Calculated properties

Crystal  Symmetry  Functional  Result
tetragonal ZrRh₂Pd  P4/mmm, no. 123  r2SCAN meta-GGA  volume of the conventional unit cell 61.67 Å³; number of atoms in the cell 4
Rb2PdSSe  Imm2  DFT (PBEsol)  unit cell volume 271.1 Å³; number of atoms in the cell 10
cubic CsPbF3  Pm-3m  HSE06 hybrid DFT  unit cell volume (Z = 1) 115.4 Å³
monoclinic Sc₂Zr₂Fe₂SiGe₃  Cm, no. 8  r²SCAN+rVV10  cell volume 328.4 Å³; number of formula units Z 2
orthorhombic TaNbWP₃  Amm2, no. 38  DFT (PBE)  cell volume V (Z = 4) 373.3 Å³
SnGeTe2  P21/m  r2SCAN meta-GGA  cell volume V 242.7 Å³; number of formula units Z 2; volume per atom 30.34 Å³
cubic strontium nickel molybdate  -  PET-OMat-S (machine-learned potential)  cell volume V 503.2 Å³; number of formula units Z 4
cubic BZO  -  DFT-LDA  volume of the conventional unit cell (Z = 1) 71.35 Å³
Ni11Ir2B12  C2/m  r2SCAN meta-GGA  cell volume V 839.0 Å³; number of atoms in the cell 100
HfZrO2S2  P21  r²SCAN+rVV10  unit cell volume 183.7 Å³; number of atoms in the cell 12; volume per atom 15.31 Å³
PtCu3  Pmmm  DFT (PBE)  unit cell volume (Z = 1) 51.72 Å³
trigonal tellurium  P3₁21, no. 152  r²SCAN+rVV10  cell volume V (3 atoms) 102.8 Å³
hexagonal TaWS₄  P-6m2, no. 187  rev-vdW-DF2  unit cell volume (Z = 1) 111.9 Å³; volume per atom 18.65 Å³
orthorhombic dimanganese trioxide (Mn₂O₃)  Ibca, no. 73  r²SCAN+U  cell volume (80 atoms) 848.0 Å³
orthorhombic Zr₄PdPt  Cmmm, no. 65  r2SCAN meta-GGA  volume of the unit cell (Z = 2) 239.6 Å³
monoclinic ordered Mg₀.₅Zn₀.₅I₂  P2/m, no. 10  DFT-LDA  unit cell volume (6 atoms) 179.7 Å³